Computed values

We ran r2SCAN on SrZnSe2 (Pnma) and found that its volume of the unit cell is 415.8 Å³ and its number of formula units Z is 4. We ran r2SCAN+SOC on Ti5Mo3 (Pmm2) and found that its volume of the unit cell (8 atoms) is 130.8 Å³. We ran PET-MAD-S 1.6+D3(BJ) (machine-learned potential) on AlBiV2O8 (P-1) and found that its volume of the unit cell is 268.0 Å³, its number of formula units Z is 2 and its volume per atom is 11.17 Å³. We ran r2SCAN on Y2SiI (P-3m1) and found that its volume of the unit cell (4 atoms) is 117.5 Å³. We ran MACE-MPA-0 (machine-learned potential) on ZrVW2N2 (Amm2) and found that its volume of the unit cell is 154.6 Å³ and its number of formula units Z is 2. When LaNiGe3 (Fmm2) is calculated with PBEsol, the volume of the unit cell (20 atoms) is 366.4 Å³ and the volume per atom is 18.32 Å³. When Sc2InAlN4 (P2/m) is calculated with r2SCAN, the volume of the unit cell is 87.74 Å³ and the number of atoms in the cell is 8. When Pb2SnTiO6 (P4/mmm) is calculated with PBEsol, the volume of the unit cell (10 atoms) is 129.9 Å³.